Simulation summary

crystal; symmetry; system; method; remark; ΔE with respect to the FM-initialized state [meV per V atom]
VSSe; Cm; AFM stacking of FM (010) layers; MS0; doubtful: it includes the strain energy of another functional's geometry; 105.8
KV2Br6; P-31m; spins alternating (11-20) planes; SOGGA; doubtful: it includes the strain energy of another functional's geometry; 22.83